Simulation summary

crystal & space group & case & theory & remark & result \\
\hline
Ti5In2Sb & I4/mmm & (114) surface & the study of adsorption in HSE06 (starting from r2SCAN's structures) & - & HSE06 ΔE$_{ads}$(H) -1.556 eV; E$_{ads}$ of CO (HSE06) -3.11 eV; ΔE$_{ads}$(H) − ΔE$_{ads}$(CO) (HSE06) 1.55 eV \\
K4CdAsP & P21/m & - & r²SCAN & - & magnetization M 0.0 μ_B/atom \\
tetragonal Ge1 Mo1 Y1 & P4/nmm, no. 129 & in the unit cell of YTaGe & HISS & - & magnetization M 0.2 μ_B/atom \\
InRhO$_3$ perovskite & - & hole-type charge carriers & r2SCAN+SOC & The undoped crystal's own electrons and holes change the coefficient by 10 μV/K or more up to 10¹⁹ per cm³ at 900 K, and the second set's often at heavier doping and lower temperature too. Those values, of which some even have their sign reversed, hang on the gap, and on giving electrons and holes the same relaxation time. r2SCAN usually makes a gap too narrow. HSE06 gives these bands a gap of 2.17 eV & (S²σ/τ)_max at T = 300 K 22 ×10¹⁰ W/(m K² s); (S²σ/τ)_max at T = 600 K 38 ×10¹⁰ W/(m K² s); (S²σ/τ)_max at T = 900 K 44 ×10¹⁰ W/(m K² s) \\